When holes in monoclinic RbH2PO4 in P21/m is calculated with r2SCAN+SOC (remark: The holes are so heavy that they may hop rather than move in bands, which the calculation assumes), the max. power factor/τ (T = 300 K) is 8.2 ×10¹⁰ W/(m K² s), the max. power factor/τ (T = 600 K) is 13 ×10¹⁰ W/(m K² s) and the max. power factor/τ (T = 900 K) is 13 ×10¹⁰ W/(m K² s).

We ran r2SCAN+SOC on holes in O9 Rb2 Si4 in P63/m and found that its max. power factor/τ (T = 300 K) is 15 ×10¹⁰ W/(m K² s), its max. power factor/τ (T = 600 K) is 27 ×10¹⁰ W/(m K² s) and its max. power factor/τ (T = 900 K) is 31 ×10¹⁰ W/(m K² s).

We ran r2SCAN+SOC on holes in K6 Mg1 O4 in P63mc and found that its max. power factor/τ (T = 300 K) is 5.6 ×10¹⁰ W/(m K² s), its max. power factor/τ (T = 600 K) is 7.3 ×10¹⁰ W/(m K² s) and its max. power factor/τ (T = 900 K) is 7.7 ×10¹⁰ W/(m K² s).

When electrons in Ge4 Se1 Te3 in R3m is calculated with r2SCAN+SOC (remark: The undoped crystal's own electrons and holes change the coefficient by 10 μV/K or more up to 10¹⁸ per cm³ at 300 K, up to 10¹⁹ at 600 K and up to 10²⁰ at 900 K, and the second set's often at heavier doping and lower temperature too. Those values, of which some even have their sign reversed, hang on the gap, and on giving electrons and holes the same relaxation time. r2SCAN usually makes a gap too narrow. HSE06 gives these bands a gap of 0.42 eV), the max. power factor/τ (T = 300 K) is 10 ×10¹⁰ W/(m K² s), the max. power factor/τ (T = 600 K) is 45 ×10¹⁰ W/(m K² s) and the max. power factor/τ (T = 900 K) is 96 ×10¹⁰ W/(m K² s).

We ran HSE06+SOC on holes in Al1 Ge1 Te1 in R-3m and found that its max. power factor/τ (T = 300 K) is 3.6 ×10¹⁰ W/(m K² s), its max. power factor/τ (T = 600 K) is 9.6 ×10¹⁰ W/(m K² s) and its max. power factor/τ (T = 900 K) is 17 ×10¹⁰ W/(m K² s).

When holes in CdCrO4 in Cmcm is calculated with r2SCAN+SOC, the maximum power factor divided by relaxation time at 300 K with a Seebeck coefficient magnitude of at least 100 μV/K is 5.4 ×10¹⁰ W/(m K² s).

We ran HSE06+SOC on electrons in F1 In1 S4 Sb2 in C2/m and found that its max. power factor/τ (T = 300 K) is 4.3 ×10¹⁰ W/(m K² s), its max. power factor/τ (T = 600 K) is 11 ×10¹⁰ W/(m K² s) and its max. power factor/τ (T = 900 K) is 18 ×10¹⁰ W/(m K² s).

We ran r2SCAN+SOC on holes in Cu2MgSnSe4 in I-42m (remark: The undoped crystal's own electrons and holes change the coefficient by 10 μV/K or more up to 10¹⁸ per cm³ at 300 K, up to 10¹⁹ at 600 K and up to 10²⁰ at 900 K, and the second set's often at heavier doping and lower temperature too. Those values, of which some even have their sign reversed, hang on the gap, and on giving electrons and holes the same relaxation time. r2SCAN usually makes a gap too narrow. HSE06 gives these bands a gap of 0.91 eV) and found that its max. power factor/τ (T = 300 K) is 15 ×10¹⁰ W/(m K² s), its max. power factor/τ (T = 600 K) is 44 ×10¹⁰ W/(m K² s) and its max. power factor/τ (T = 900 K) is 70 ×10¹⁰ W/(m K² s).